| crystal | space group | case | functional | remark | result |
|---|---|---|---|---|---|
| GdNiO₂ | #12 | - | r2SCAN+U | - | hull distance 297 meV atom⁻¹; volumetric mass density 6.41 g/cm³ |
| baddeleyite (zirconium dioxide) | - | Feᵢ center | r2SCAN with HSE06 band edges | further charges may be stable | zero-phonon line for electron capture in charge state +3 3.04 eV; Franck–Condon relaxation energy on electron trapping by the +3 charge state 0.82 eV; average vibrational quantum for electron capture by a centre of charge +3 69 meV; Huang–Rhys factor (lower bound) for electron capture in the +3 charge state 11.9; emission peak energy for radiative electron capture in charge state +3 2.22 eV |
| Sc₂TiN₃ | #139 | - | r2SCAN with the coupling to phonons | - | γ (r2SCAN) 4.55 mJ/(mol K²) |
| Y2Pd2Ga | Immm | - | r²SCAN | - | principal component of the electric field gradient at the yttrium site 4.50 ×10²¹ V/m²; asymmetry parameter of the electric field gradient at Y 0.32; principal component of the electric field gradient at the palladium site 15.6 ×10²¹ V/m²; asymmetry parameter of the electric field gradient at Pd 0.23; magnitude of CQ(Pd) 249 MHz; highest pure quadrupole resonance frequency of palladium 73.8 MHz |